Ba15SrCa4 (P4/mmm) / r2SCAN / mean Ba Bader volume: 55.7 Å^3 / mean Sr Bader volume: 73.8 Å^3 / mean Ca Bader volume: 75.7 Å^3
rhombohedral CuAuSn6 (R-3) / r2SCAN / compression modulus: 63 GPa
orthorhombic YTiP (Pnma) / r2SCAN / PDOS(EF) of yttrium 4d orbitals per eV per atom of Y: 0.14 / PDOS(EF) of titanium 3d orbitals per eV per atom of Ti: 0.21 / PDOS(EF) of phosphorus 3p orbitals per eV per atom of P: 0.016
orthorhombic Al3NPAs (Imm2) / PBEsol / CBM effective mass: 0.16 m0
amorphous Ta-Bi-Nb-O (cation ratio Ta:Bi:Nb = 50:26:24) / r2SCAN+rVV10 (remark: a learned potential made the glass; this method failed its lab check; its conductivities tend to be low) / κAF(100 K): 0.312 W m-1 K-1 / κAF(150 K): 0.420 W m-1 K-1 / κAF(200 K): 0.501 W m-1 K-1 / κAF(250 K): 0.560 W m-1 K-1 / κAF(400 K): 0.663 W m-1 K-1 / κAF(500 K): 0.697 W m-1 K-1
hexagonal ordered Li3As0.5Sb0.5(11-20) (P-6m2), 9.0 Å thick film / HSE06 / calculated lowest direct band-gap energy E_dir: 1.348 eV
triclinic Ca2La2MgTi3O12 (P1) / r2SCAN+rVV10 / magnetic moment: 0.0 μB/atom
rhombohedral K4U3ZrSe8 (R-3m) / HSE06 / calculated band-gap energy: 0.0 eV
HfTiS4 (C2/m) / r2SCAN+rVV10 / cohesive energy per atom with spin-orbit coupling (SOC): 5.55 eV atom⁻¹
rhombohedral Sb4Te3 (R-3m), dilute S impurity / r2SCAN+rVV10 (remark: it replaces Te) / enthalpy of solution at saturation: 0.30 eV / misfit volume ΔV: -8.8 Å³ per solute atom
monoclinic ordered AgTe0.5S1.5 (Cc), P_{S} center, 4a site at (0.28, 0.13, 0.64) / r2SCAN with HSE06 band edges / (2+/+) CTL above the VBM: 0.28 eV / (2+/+) CTL below the CBM: 1.99 eV / (+/−) CTL above the VBM: 0.78 eV / (+/−) CTL below the CBM: 1.49 eV
amorphous zirconium-copper (54 at.% Zr and 46 at.% Cu) / r2SCAN (remark: a learned potential made the glass) / density d: 7.30 g/cc